Task: estimate the r2SCAN result for monoclinic Sn₂GeSi (C2, #5).
Answer: volume of the unit cell (16 atoms) 442.6 Å³ and volume per atom 27.66 Å³

Q: What does r2SCAN+rVV10 give for orthorhombic LiLaGe₂ (Pnma, #62)?
A: The unit cell volume is 341.8 Å³ and the number of formula units Z is 4.

Task: estimate the r2SCAN+rVV10 result for rhombohedral Na₂CaPbBr₆ (R3, #146).
Answer: cell volume (hexagonal axes, Z = 3) 942.3 Å³

Task: estimate the PBE result for anyuiite (AuPb₂).
Answer: unit cell volume 323.8 Å³ and number of formula units Z 4